According to r2SCANh, monoclinic AsBe₂Ge₂P₃ (C2, No. 5) has a cell volume of 286.9 Å³, a number of formula units Z of 2 and a volume per atom of 17.93 Å³. At the DFT-PBE level, cubic Cu₃Si (Pm-3m, No. 221) shows a unit-cell volume of 48.80 Å³, a number of atoms in the cell of 4 and a volume per atom of 12.20 Å³. According to SevenNet-l3i5 (machine-learned potential), orthorhombic LaNO₂Ti (Pmma, No. 51) has a unit cell volume (Z = 2) of 125.3 Å³ and a volume per atom of 12.53 Å³. At the r2SCAN+rVV10 level, Ac3Al2Sn2 (Immm) shows a unit cell volume (Z = 2) of 442.8 Å³ and a volume per atom of 31.63 Å³. According to DFT-r2SCAN, tetragonal Fe₄Sb₂Y (P4₂/mnm, No. 136) has a conventional cell volume of 247.8 Å³ and a number of formula units Z of 2. At the OFR2 level, tetragonal In₄SrY (I-4m2, No. 119) shows a volume of the unit cell (12 atoms) of 344.6 Å³. According to rev-vdW-DF2, monoclinic InSiTe₃ (C2/m, No. 12) has a volume of the conventional unit cell (Z = 4) of 633.8 Å³ and a volume per atom of 31.69 Å³. At the PET-OMAD-S+D3(BJ) (machine-learned potential) level, tetragonal As₂Ga₅P₂Sb (I-4m2, No. 119) shows a volume of the unit cell (20 atoms) of 439.4 Å³. According to DFT-r2SCAN, cubic Ga₂Zn (Fm-3m, No. 225) has a unit cell volume (Z = 4) of 215.1 Å³. At the SevenNet-l3i5 (machine-learned potential) level, hexagonal NiSiV (P6₃/mmc, No. 194) shows a unit-cell volume (Z = 2) of 72.21 Å³. At the DFT-PBE level, cubic HfO₃Pb (Pm-3m, No. 221) shows a cell volume V of 70.96 Å³ and a number of formula units Z of 1. According to PET-OMAD-S+D3(BJ) (machine-learned potential), laitakarite (Bi₄Se₃) (R-3m, No. 166) has a unit cell volume (hexagonal axes, 21 atoms) of 588.2 Å³.